Q: What does DFT (r2SCAN) give for K₄Ba₂Sb₂O (space group I4/mmm) (remark: without LO-TO splitting)?
A: The ω_max(Γ) is 309 cm⁻¹.

Q: What does DFT (r2SCAN) give for L12 ScGa₃ ((111) in-plane biaxial strain of -2.25%, no out-of-plane cell relaxation) (remark: without LO-TO splitting)?
A: The ω_max(Γ) is 282 cm⁻¹.